First-principles data

We ran r2SCAN on Fe₆IrRh (P4/mmm, #123) and found that its λ at the reflectance dip is 470 nm and its reflectance at the dip is 52 %.
When NaPaSe2 (R-3m) is calculated with r2SCAN+rVV10, the λ at the reflectance dip is 530 nm and the reflectance at the dip is 12 %.
When La2Pd4Sn3Bi (P-4m2) is calculated with r2SCAN, the λ at the reflectance dip is 460 nm and the reflectance at the dip is 35 %.
We ran r2SCAN on GeNi₂Te (Pmmn, #59) and found that its λ at the reflectance dip is 450 nm and its reflectance at the dip is 37 %.
We ran r2SCAN on Ni₂S (C2/c, #15) and found that its λ at the reflectance dip is 440 nm and its reflectance at the dip is 42 %.
We ran r2SCAN on Y2Ni4SnGe3 (P-4m2) and found that its λ at the reflectance dip is 420 nm and its reflectance at the dip is 37 %.
When Al₃Au₂Ba₃ (Cmcm, #63) is calculated with r2SCAN, the λ at the reflectance dip is 600 nm and the reflectance at the dip is 42 %.
When CuGaAl4 (I41/amd) is calculated with r2SCAN, the λ at the reflectance dip is 720 nm and the reflectance at the dip is 44 %.